Computed values

tetragonal RbScRu$_{2}$O$_{6}$ (space group I-42m, tetragonal) by WC → unit cell volume (20 atoms) 230.5 Å³
orthorhombic BeAl$_{2}$O$_{4}$ (beryllium aluminium oxide) (space group Pnma, orthorhombic) by r2SCAN meta-GGA → unit cell volume (Z = 4) 227.6 Å³
cubic Cs$_{2}$LiYI$_{6}$ (space group Fm-3m, cubic) by DFT (PBEsol) → unit cell volume 1640 Å³, number of formula units Z 4
monoclinic RbSr$_{2}$IO$_{6}$ (space group P2$_{1}$/c, monoclinic) by r2SCAN meta-GGA → unit cell volume 325.0 Å³, number of formula units Z 2